Computed values

β-zirconium nitride chloride, nanosheet, 2 layers by r²SCAN+rVV10 → energy of cleavage 0.2 J/m^2
1T-hafnium diselenide, nanosheet, 4 layers by PBE+D3(BJ) → energy of cleavage 0.5 J/m^2
gallium(II) sulfide [R3m], nanosheet, 1 layer by PET-OMAD-S+D3(BJ) (machine-learned potential) → energy of cleavage 0.4 J/m^2
brucite-type H2CoO2, nanosheet, 2 layers by rev-vdW-DF2 → energy of cleavage 0.5 J/m^2
Bi3Se4 [R-3m], sheet, 1 layer by LDA → energy of cleavage 0.2 J/m^2
Pb2Sn2S3Se3 [C2/m], nanosheet, 2 layers by PBE+D3(BJ) → energy of cleavage 0.4 J/m^2
SnGe3SSe3 [R3m], nanosheet, 2 layers by rev-vdW-DF2 → energy of cleavage 1.2 J/m^2
BiSb3Se3Te3 [Pm], nanosheet, 1 layer by PBE+D3 (remark: doubtful: it includes the strain energy of another functional's geometry) → energy of cleavage 0.4 J/m^2
In2SeS [P3m1], sheet, 3 layers by PBE+D3(BJ) → energy of cleavage 0.3 J/m^2
niobium diselenide [R-3m], nanosheet, 3 layers by LDA → energy of cleavage 0.3 J/m^2
Mo2SSe3 [Cm], sheet, 1 layer by PBE+D3(BJ) → energy of cleavage 0.5 J/m^2
In6TeSSe4 [Cm], nanosheet, 1 layer by PET-OMat-S+D3(BJ) (machine-learned potential) → energy of cleavage 0.5 J/m^2
VOClBr [Imm2], nanosheet, 2 layers by vdW-DF-C09 → energy of cleavage 0.4 J/m^2
SnCuO2 [P4mm], sheet, 2 layers by LDA → energy of cleavage 0.5 J/m^2
HgPBr [Cm], nanosheet, 3 layers by PBE+D3(BJ) → energy of cleavage 0.4 J/m^2
alpha-platinum(IV) oxide [P-3m1], nanosheet, 2 layers by SevenNet-0+D3(BJ) (machine-learned potential) → energy of cleavage 0.5 J/m^2
In4Te2SeS [Pm], nanosheet, 1 layer by PBE+D3(BJ) → energy of cleavage 0.3 J/m^2
ZrSnS4 [P2/m], nanosheet, 3 layers by rVV10 → energy of cleavage 0.4 J/m^2
carbon [R-3m], nanosheet, 5 layers by r²SCAN+rVV10 → energy of cleavage 0.4 J/m^2
ZrTiTe4 [P2/m], nanosheet, 2 layers by PBE+D3(BJ) → energy of cleavage 0.6 J/m^2
ZrSeTe [P3m1], nanosheet, 1 layer by LDA → energy of cleavage 0.3 J/m^2
1T-tin(IV) selenide [P-3m1], nanosheet, 4 layers by PBE+D3(BJ) → energy of cleavage 0.4 J/m^2
tungsten dioxide [P6_3/mmc], nanosheet, 4 layers by rev-vdW-DF2 → energy of cleavage 0.3 J/m^2
skippenite (Bi2Se2Te), nanosheet, 2 layers by PET-OMAD-S+D3(BJ) (machine-learned potential) → energy of cleavage 0.7 J/m^2